{"compound": "monoclinic Pb2HgS3", "space_group": "C2/m, No. 12", "method": "PET-OMat-S (machine-learned potential)", "cell volume V (12 atoms) [Å³]": 316.6}
{"compound": "α-BeSO4", "method": "DFT-PBEsol", "cell volume V (Z = 2) [Å³]": 142.1}
{"compound": "trigonal Pt2ZnGa2", "space_group": "P-3m1, No. 164", "method": "MS0", "cell volume V [Å³]": 79.03, "number of atoms in the cell": 5}
{"compound": "hexagonal KSr2Cu2Br2", "space_group": "P-6m2, No. 187", "method": "DFT (r2SCAN)", "cell volume V (Z = 1) [Å³]": 204.8}